Computed values

We ran r²SCAN with the coupling to phonons on AuCu3-type YIn3 (Pm-3m) and found that its Sommerfeld constant from r2SCAN with any spin-orbit coupling correction included is 7.41 mJ/(mol K²). When Cu₃Si (P6₃/mmc) is calculated with r²SCAN with the coupling to phonons, the Sommerfeld constant from r2SCAN with any spin-orbit coupling correction included is 3.10 mJ/(mol K²). We ran Eliashberg theory (on r²SCAN's linear response, with PBEsol's spin-orbit correction) on IrPt (R3̄m) and found that its Sommerfeld constant from r2SCAN with any spin-orbit coupling correction included is 8.81 mJ/(mol K²), its anisotropic Migdal–Eliashberg critical temperature T_c (r²SCAN, SOC-corrected where applicable) is 1.4 K, its electron-phonon coupling constant is 0.50, its T_c (iso. Eliashberg, r2SCAN, incl. any SOC correction) is 1.1 K, its defect-free London length λ_L calculated with r2SCAN, including the spin-orbit correction if any is 35 nm and its ξ_clean (r²SCAN, incl. spin-orbit coupling correction, if any) is 376 nm. When Ti₆C₅ (C2/m) is calculated with r²SCAN with the coupling to phonons, the Sommerfeld constant from r2SCAN with any spin-orbit coupling correction included is 8.68 mJ/(mol K²).